PBEsol gives Pt7Rh (space group Fm-3m) (on the lattice of RhLi7) a mean nearest-neighbour distance of 2.778 Å and a mean bond length between the Pt site and its 12 nearest neighbours of 2.778 Å.